compound, space group, theory, result
VRh2Cu, No. 225, r2SCAN, hull distance 6 meV atom⁻¹; cohesive energy 5.19 eV per atom; DOS at E_F 0.25 per eV per atom; γ_band 2.36 mJ/(mol K²); D_calc 10.26 g/cm^3
Mn3NiPd4, No. 69, r2SCAN, hull distance 54 meV atom⁻¹; cohesive energy 4.24 eV per atom; DOS at E_F 0.45 per eV per atom; γ_band 8.48 mJ/(mol K²); D_calc 9.44 g/cm^3
ordered Hf0.5Ti0.5As0.5P0.5, No. 164, r2SCAN, hull distance 9 meV atom⁻¹; cohesive energy 5.61 eV per atom; DOS at E_F 0.29 per eV per atom; γ_band 1.38 mJ/(mol K²); D_calc 7.88 g/cm^3; ΔH_f (incl. SOC) -1.286 eV per atom
YNbSi, No. 129, r2SCAN, hull distance 0.0 meV atom⁻¹; cohesive energy 5.79 eV per atom; DOS at E_F 0.35 per eV per atom; γ_band 2.46 mJ/(mol K²); D_calc 5.57 g/cm^3
LaPt3B, No. 74, r2SCAN, hull distance 62 meV atom⁻¹; cohesive energy 6.35 eV per atom; DOS at E_F 0.57 per eV per atom; γ_band 6.70 mJ/(mol K²); D_calc 13.55 g/cm^3; ΔH_f (incl. SOC) -0.892 eV per atom
Mg7In12Ga, No. 148, r2SCAN, hull distance 57 meV atom⁻¹; cohesive energy 2.24 eV per atom; DOS at E_F 0.42 per eV per atom; γ_band 19.8 mJ/(mol K²); D_calc 5.63 g/cm^3
Rb2Pd2NpTe4, C2/m, r²SCAN+rVV10, hull distance 79 meV atom⁻¹; cohesive energy 3.76 eV per atom; DOS at E_F 0.46 per eV per atom; γ_band 9.72 mJ/(mol K²); D_calc 6.65 g/cm^3; ΔH_f (incl. SOC) -0.912 eV per atom
Cr2Ni6Pt, C2/m, r2SCAN, hull distance 79 meV atom⁻¹; cohesive energy 4.54 eV per atom; DOS at E_F 1.13 per eV per atom; γ_band 23.85 mJ/(mol K²); D_calc 10.42 g/cm^3; ΔH_f (incl. SOC) -0.028 eV per atom
Sr2MgPtO6, No. 148, r2SCAN, hull distance 0.0 meV atom⁻¹; cohesive energy 4.91 eV per atom; DOS at E_F 0.33 per eV per atom; γ_band 7.8 mJ/(mol K²); D_calc 6.62 g/cm^3; ΔH_f (incl. SOC) -2.130 eV per atom
Ca3Ge5, No. 189, r2SCAN, hull distance 55 meV atom⁻¹; cohesive energy 3.76 eV per atom; DOS at E_F 0.36 per eV per atom; γ_band 6.88 mJ/(mol K²); D_calc 4.27 g/cm^3
Pd6CuAg, P4/mmm, r2SCAN, hull distance 7 meV atom⁻¹; cohesive energy 3.96 eV per atom; DOS at E_F 1.09 per eV per atom; γ_band 20.56 mJ/(mol K²); D_calc 11.37 g/cm^3
CoNiRh2, No. 123, r2SCAN, hull distance 16 meV atom⁻¹; cohesive energy 5.06 eV per atom; DOS at E_F 0.78 per eV per atom; γ_band 7.32 mJ/(mol K²); D_calc 10.66 g/cm^3
Ba6Zn2Ga, No. 71, r2SCAN, hull distance 50 meV atom⁻¹; cohesive energy 2.16 eV per atom; DOS at E_F 0.83 per eV per atom; γ_band 17.64 mJ/(mol K²); D_calc 4.35 g/cm^3
V3Cr, No. 71, r2SCAN, hull distance 16 meV atom⁻¹; cohesive energy 4.36 eV per atom; DOS at E_F 1.16 per eV per atom; γ_band 10.96 mJ/(mol K²); D_calc 6.69 g/cm^3
Ca5Pt2Bi, No. 140, r2SCAN, hull distance 6 meV atom⁻¹; cohesive energy 3.93 eV per atom; DOS at E_F 0.63 per eV per atom; γ_band 11.92 mJ/(mol K²); D_calc 5.89 g/cm^3; ΔH_f (incl. SOC) -0.895 eV per atom
Cu2Te2Se, No. 2, r2SCAN, hull distance 105 meV atom⁻¹; cohesive energy 2.98 eV per atom; DOS at E_F 0.22 per eV per atom; γ_band 2.60 mJ/(mol K²); D_calc 6.28 g/cm^3; ΔH_f (incl. SOC) -0.009 eV per atom
CaZn2Sn2, P21/m, r2SCAN, hull distance 54 meV atom⁻¹; cohesive energy 2.63 eV per atom; DOS at E_F 0.15 per eV per atom; γ_band 1.75 mJ/(mol K²); D_calc 5.84 g/cm^3; ΔH_f (incl. SOC) -0.315 eV per atom
Tl3Pu2Br8, C2/m, r²SCAN+rVV10, hull distance 100 meV atom⁻¹; cohesive energy 3.44 eV per atom; DOS at E_F 0.39 per eV per atom; γ_band 12.0 mJ/(mol K²); D_calc 6.16 g/cm^3; ΔH_f (incl. SOC) -1.343 eV per atom
CaCuGa4, Cmcm, r2SCAN, hull distance 46 meV atom⁻¹; cohesive energy 3.22 eV per atom; DOS at E_F 0.24 per eV per atom; γ_band 3.42 mJ/(mol K²); D_calc 5.97 g/cm^3
CuRhO3, No. 65, r²SCAN+U, hull distance 70 meV atom⁻¹; DOS at E_F 0.50 per eV per atom; γ_band 5.85 mJ/(mol K²); D_calc 6.83 g/cm^3
Pd5Au2, C2/c, r2SCAN, hull distance 39 meV atom⁻¹; cohesive energy 3.93 eV per atom; DOS at E_F 1.11 per eV per atom; γ_band 18.34 mJ/(mol K²); D_calc 13.97 g/cm^3; ΔH_f (incl. SOC) -0.033 eV per atom
BaYCu10, No. 47, r2SCAN, hull distance 35 meV atom⁻¹; cohesive energy 3.83 eV per atom; DOS at E_F 0.46 per eV per atom; γ_band 13.0 mJ/(mol K²); D_calc 7.66 g/cm^3
MoPd5Pt2, No. 55, r2SCAN, hull distance 13 meV atom⁻¹; cohesive energy 4.83 eV per atom; DOS at E_F 0.86 per eV per atom; γ_band 16.16 mJ/(mol K²); D_calc 14.13 g/cm^3; ΔH_f (incl. SOC) -0.140 eV per atom
Gd5Ru2, No. 15, r2SCAN, hull distance 0.0 meV atom⁻¹; cohesive energy 4.94 eV per atom; DOS at E_F 0.74 per eV per atom; γ_band 12.18 mJ/(mol K²); D_calc 8.81 g/cm^3
Tl3Bi3VS8, No. 166, r²SCAN+rVV10, hull distance 58 meV atom⁻¹; cohesive energy 3.51 eV per atom; DOS at E_F 0.20 per eV per atom; γ_band 7.0 mJ/(mol K²); D_calc 6.46 g/cm^3; ΔH_f (incl. SOC) -0.462 eV per atom
V2Ir3Zn, No. 123, r2SCAN, hull distance 13 meV atom⁻¹; cohesive energy 5.87 eV per atom; DOS at E_F 0.52 per eV per atom; γ_band 7.38 mJ/(mol K²); D_calc 14.98 g/cm^3; ΔH_f (incl. SOC) -0.502 eV per atom
Sr5C4S, No. 8, r²SCAN+rVV10, hull distance 73 meV atom⁻¹; cohesive energy 4.92 eV per atom; DOS at E_F 0.28 per eV per atom; γ_band 6.5 mJ/(mol K²); D_calc 3.11 g/cm^3
ordered Sr0.5Ca0.5MgSn, No. 164, r2SCAN, hull distance 51 meV atom⁻¹; cohesive energy 2.91 eV per atom; DOS at E_F 0.13 per eV per atom; γ_band 0.90 mJ/(mol K²); D_calc 4.03 g/cm^3; ΔH_f (incl. SOC) -0.609 eV per atom
ZrPt6Al, P4/mmm, r2SCAN, hull distance 1 meV atom⁻¹; cohesive energy 6.35 eV per atom; DOS at E_F 0.48 per eV per atom; γ_band 9.04 mJ/(mol K²); D_calc 17.25 g/cm^3; ΔH_f (incl. SOC) -0.898 eV per atom
Cu8Ag, No. 139, r2SCAN, hull distance 45 meV atom⁻¹; cohesive energy 3.74 eV per atom; DOS at E_F 0.29 per eV per atom; γ_band 6.21 mJ/(mol K²); D_calc 9.38 g/cm^3
ZrNiBN, P4/nmm, r2SCAN, hull distance 47 meV atom⁻¹; cohesive energy 6.46 eV per atom; DOS at E_F 0.35 per eV per atom; γ_band 3.28 mJ/(mol K²); D_calc 7.14 g/cm^3
Sr2RhBiN, No. 123, r²SCAN+rVV10, hull distance 69 meV atom⁻¹; cohesive energy 4.16 eV per atom; DOS at E_F 0.51 per eV per atom; γ_band 6.05 mJ/(mol K²); D_calc 6.86 g/cm^3; ΔH_f (incl. SOC) -0.757 eV per atom